Compound & Space group & System & Theory & Remark & Result \\
\hline
crystalline Ni$_{2}$Ga$_{3}$ & - & - & r2SCAN meta-GGA & - & relative formation volume -13.6 %; enthalpy of formation -206.0 kJ/mol; E(compound) − E(competing phases) -20.0 kJ/mol; Young's modulus E 196 GPa; K 144 GPa; modulus of rigidity 77 GPa \\
Y2Pd2Cu3 & C2/m & - & r2SCAN meta-GGA & - & energy above the ground-state hull 52 meV/atom; cohesion energy 4.52 eV atom⁻¹; electronic density of states at the Fermi level N(E$_{F}$) 0.49 per eV per atom; bare Sommerfeld coefficient 8.12 mJ/(mol K²); density ρ 7.88 g/cm^3 \\
CuUO4 & P21/c & - & r2SCAN meta-GGA & - & Cv (T = 50 K) 22.8 J/(mol K); Cv (T = 100 K) 57.0 J/(mol K); Cv (T = 200 K) 99.6 J/(mol K); Cv (T = 298 K) 120.0 J/(mol K); Cv (T = 600 K) 140.4 J/(mol K); Cv (T = 1000 K) 146.4 J/(mol K) \\
CuPd2Sn & P4/mmm & - & GGA-PBEsol & - & direction-averaged CLTE at room temperature 13.82 ppm/K; Grüneisen constant γ at room temperature 2.582; C$_{p}$ at room temperature 100.48 J/(mol K); S(298.15 K) 154.40 J/(mol K) \\
IrNb$_{4}$ & I4/m, #87 & - & PBEsol+DMFT & - & Sommerfeld coefficient 7.370 mJ/(mol K²) \\
wolframite-type ScTaO4 & P2/c & - & r2SCAN meta-GGA & - & direction-averaged CLTE at room temperature 3.760 ppm/K; Grüneisen constant γ at room temperature 0.809; C$_{p}$ at room temperature 111.90 J/(mol K); S(298.15 K) 104.58 J/(mol K) \\
TiBaBO$_{4}$F & P1, #1 & - & a learned potential, harmonic, at constant volume, without any electrons' part, on a structure that the potential relaxed and DFT didn't & - & MLIP harmonic C$_{V}$(298 K) 139.2 J/(mol K) \\
CaSr$_{2}$Se$_{3}$ & P$\bar{3}$m1, #164 & - & r²SCAN+rVV10 & - & 50 K vibrational entropy 25.8 J/(mol K); 100 K vibrational entropy 84.6 J/(mol K); 200 K vibrational entropy 172.8 J/(mol K); 298 K vibrational entropy 229.2 J/(mol K); 600 K vibrational entropy 332.4 J/(mol K); 1000 K vibrational entropy 408.0 J/(mol K) \\
ScAuBa$_{2}$O$_{6}$ & Fm$\bar{3}$m, #225 & - & r2SCAN meta-GGA & - & 50 K vibrational entropy 16 J/(mol K); 100 K vibrational entropy 62 J/(mol K); 200 K vibrational entropy 157 J/(mol K); 298 K vibrational entropy 232 J/(mol K); 600 K vibrational entropy 387 J/(mol K); 1000 K vibrational entropy 510 J/(mol K) \\
Pt$_{2}$Pd$_{6}$Ni & C2/m, #12 & - & r2SCAN meta-GGA & - & energy above the ground-state hull 24 meV/atom; cohesion energy 4.54 eV atom⁻¹; electronic density of states at the Fermi level N(E$_{F}$) 1.07 per eV per atom; bare Sommerfeld coefficient 22.68 mJ/(mol K²); density ρ 13.68 g/cm^3; ΔE$_{f}$ with SOC -0.029 eV atom⁻¹ \\
Pu$_{3}$CeK$_{3}$Se$_{8}$ & R$\bar{3}$m, #166 & - & r²SCAN+rVV10 & - & energy above the ground-state hull 25 meV/atom; cohesion energy 4.48 eV atom⁻¹; electronic density of states at the Fermi level N(E$_{F}$) 0.90 per eV per atom; bare Sommerfeld coefficient 31.8 mJ/(mol K²); density ρ 5.67 g/cm^3; ΔE$_{f}$ with SOC -1.820 eV atom⁻¹ \\
vanadium diselenide (VSe$_{2}$) & Pnma, #62 & lattice parameters set to HfSe$_{2}$ values & PBEsol+DMFT & - & Sommerfeld coefficient 30.36 mJ/(mol K²) \\
HfLuN$_{2}$ & R$\bar{3}$m, #166 & - & r²SCAN, harmonic, at constant volume & - & r²SCAN-calculated harmonic lattice heat capacity C$_{v}$ at 298 K 79.6 J/(mol K) \\
TaNF2 & P21/c & - & PET-MAD, harmonic, on a structure that the potential relaxed and DFT didn't & - & upper edge divided by lower edge of the lowest-frequency gap in the phonon spectrum computed with a machine-learning force field (1 without a gap) 1.08; ZPE (MLIP) 65.3 meV/atom; vibrational entropy at 298 K by a learned potential 86.0 J/(mol K) \\
Co$_{4}$La$_{3}$Ge$_{4}$ & C2/m, #12 & - & r2SCAN meta-GGA & - & energy above the ground-state hull 75 meV/atom; cohesion energy 4.72 eV atom⁻¹; electronic density of states at the Fermi level N(E$_{F}$) 0.43 per eV per atom; bare Sommerfeld coefficient 11.2 mJ/(mol K²); density ρ 7.16 g/cm^3 \\
amorphous Si$_{0.91}$Ti$_{0.09}$O$_{x}$ & - & - & r²SCAN+rVV10 & a learned potential made the glass & vibrational entropy at 300 K 1.73 k_B per atom; zero-point vibrational energy 102 meV/atom \\